Computed values

With PET-MAD-S 1.6+D3(BJ) (machine-learned potential), we obtain for S5SnTeZr2 [#1] (remark: without LO-TO splitting) a highest-frequency Γ mode without LO–TO splitting of 325 cm⁻¹. With Boltzmann transport at a constant relaxation time (r²SCAN's bands fitted to HSE06's, with spin-orbit coupling), we obtain for Rb2TlInSe4 [I-42m] (temperature: 600, bands: hse06, doping: 19) a CRTA Seebeck coefficient α at 600 K for 10¹⁹ cm⁻³ electron doping of -349 uV/K, an electron conductivity effective mass at 600 K and a carrier concentration of 10¹⁹ cm⁻³ of 0.49 m_e, a Fermi surface complexity factor at an electron concentration of 10¹⁹ cm⁻³ and 600 K of 1.9, a maximum n-type power factor at 600 K (τ = 10 fs) of 18.2 μW/(cm K²), a maximum n-type power factor along the best axis at 600 K (τ = 10 fs) of 31.9 μW/(cm K²) and a best-to-worst-axis S²σ ratio at 600 K, at the electron concentration that maximises the best-axis S²σ of 2.8. With r2SCAN, we obtain for CuPN2 [I-42d] a conduction-band Fröhlich electron–phonon coupling constant of 0.521, a polaron binding energy for electrons of 53 meV, an effective mass of the electron polaron of 0.46 m_e, a dimensionless Fröhlich hole–phonon coupling constant of 1.38, a binding energy E_pol of a hole polaron of 142 meV and an average ħω_LO of 101 meV. Calculations on A15 trivanadium silicide [#223] (gap: HSE06, wavelength: 365, period: 100, width: 30, height: 150) with PBEsol, with independent particles yield a refractive index n of the film at 365 nm of 2.58 and an Im(ñ) of the film at 365 nm of 3.77. Calculations on SnHfO3 (tin hafnium oxide) [#160] (R3m before relaxation) with HSE06 yield a calculated band gap of 3.74 eV. Calculations on Rb2HoYSe4 (rubidium holmium yttrium selenide) [#10] with r²SCAN+rVV10 shifted to the HSE06 gap (remark: 4f levels left out) yield a calculated offset of the absorption onset above the band gap of 0.79 eV, a direct absorption edge (α = 10 μm⁻¹) of 3.59 eV, an absorption coefficient at 589 nm from direct transitions of 0.00 per μm and an ideal solar conversion efficiency of a 0.5 micron thick PV cell without phonon-assisted absorption of 0.9 %. Calculations on a film of orthorhombic Sr3As4(110) on orthorhombic SrN6(001) with r²SCAN+rVV10 yield a separation work of 0.703 J/m^2, a shortest nearest-neighbour distance across the interface of 2.67 Å and an interface dipole potential of -1.12 eV. Calculations on holes in HfS2 (hafnium disulfide) [#11] with r²SCAN + spin-orbit coupling yield a maximum power factor per unit relaxation time (PF/τ) for Seebeck magnitudes ≥ 100 μV/K at 300 K of 10 ×10¹⁰ W/(m K² s).